Simulation summary

We ran r²SCAN on hexagonal CuLaSi [#194] and found that its a* minus b* in the CIE L*a*b* colour space is 4.2.